Computed values

We ran r2SCAN-L on chromium diboride (CrB2) (space group No. 194) and found that its cell volume V (Z = 4) is 93.51 Å³ and its volume per atom is 7.792 Å³.
When NaNiSO4F (space group No. 15) is calculated with DFT-r2SCAN, the unit cell volume (Z = 4) is 360.3 Å³ and the volume per atom is 11.26 Å³.